{"compound": "Sr2AgPBr2", "space_group": "No. 194", "method": "r²SCAN", "unit cell volume [Å³]": 368.4, "number of formula units Z": 2}
{"compound": "MgSn2O5", "space_group": "No. 63", "method": "SevenNet-l3i5 (machine-learned potential)", "cell volume [Å³]": 433.1, "number of atoms in the cell": 32}
{"compound": "Ga2Al2As3Sb", "space_group": "No. 5", "method": "LDA", "unit cell volume (16 atoms) [Å³]": 378.1, "volume per atom [Å³]": 23.63}
{"compound": "CaMnOS", "space_group": "No. 186", "method": "r²SCAN", "volume of the conventional unit cell [Å³]": 142.2, "number of atoms in the cell": 8, "volume per atom [Å³]": 17.78}
{"compound": "VN", "space_group": "No. 186", "method": "GGA-PBEsol", "cell volume (Z = 2) [Å³]": 41.83, "volume per atom [Å³]": 10.46}
{"compound": "Sr2MgZn", "space_group": "No. 160", "method": "SevenNet-0 (machine-learned potential)", "volume of the unit cell (hexagonal axes) [Å³]": 464.9, "number of formula units Z": 3}
{"compound": "C2P2Te3", "space_group": "Pnma", "method": "rVV10", "volume of the unit cell (28 atoms) [Å³]": 812.2, "volume per atom [Å³]": 29.01}
{"compound": "ZrS", "space_group": "No. 129", "method": "rVV10", "unit cell volume (Z = 2) [Å³]": 74.02}
{"compound": "MgY2Zn", "space_group": "No. 225", "method": "r²SCAN", "unit-cell volume [Å³]": 398.9, "number of atoms in the cell": 16}
{"compound": "MnFeOs2", "space_group": "No. 63", "method": "r²SCAN", "cell volume V [Å³]": 209.0, "number of atoms in the cell": 16}
{"compound": "HfTiW2Si2", "space_group": "Amm2", "method": "HSE", "cell volume V [Å³]": 188.1, "number of formula units Z": 2}
{"compound": "Na3Ba3P2Sb", "space_group": "No. 189", "method": "GGA-PBEsol", "unit cell volume [Å³]": 264.6, "number of formula units Z": 1}
{"compound": "GeSbSe", "space_group": "No. 164", "method": "r2SCAN+rVV10", "cell volume V [Å³]": 166.4, "number of atoms in the cell": 6}
{"compound": "CuLaTe2", "space_group": "No. 166", "method": "r²SCAN", "conventional cell volume (hexagonal axes, Z = 3) [Å³]": 350.9}
{"compound": "Hg4ZrCl5", "space_group": "No. 38", "method": "r2SCAN+D4", "unit-cell volume [Å³]": 613.6, "number of formula units Z": 2, "volume per atom [Å³]": 30.68}
{"compound": "In2Se", "space_group": "No. 63", "method": "PET-OMat-S (machine-learned potential)", "unit-cell volume [Å³]": 344.8, "number of atoms in the cell": 12, "volume per atom [Å³]": 28.73}
{"compound": "Cs3CdH5", "space_group": "No. 140", "method": "MACE-MPA-0 (machine-learned potential)", "conventional cell volume [Å³]": 898.0, "number of atoms in the cell": 36}
{"compound": "Mn3Ni2RhAs3", "space_group": "No. 38", "method": "r²SCAN", "conventional cell volume (18 atoms) [Å³]": 254.0}
{"compound": "Hg5S4O14", "space_group": "No. 5", "method": "rev-vdW-DF2", "volume of the conventional unit cell [Å³]": 780.6, "number of atoms in the cell": 46}
{"compound": "Sc2Se", "space_group": "No. 129", "method": "MACE-MPA-0 (machine-learned potential)", "cell volume [Å³]": 131.8, "number of formula units Z": 2, "volume per atom [Å³]": 21.97}
{"compound": "LiSnN", "space_group": "P63mc", "method": "LDA", "conventional cell volume (Z = 2) [Å³]": 88.18}
{"compound": "CeIr3", "space_group": "No. 166", "method": "PET-OMat-S (machine-learned potential)", "cell volume (hexagonal axes) [Å³]": 650.5, "number of atoms in the cell": 36}
{"compound": "Ni2CoFe3(PO4)6", "space_group": "No. 146", "method": "r2SCAN+U", "unit-cell volume (hexagonal axes) [Å³]": 1282, "number of atoms in the cell": 108}
{"compound": "PbZnS2", "space_group": "No. 122", "method": "GGA-PBEsol", "cell volume (16 atoms) [Å³]": 360.2}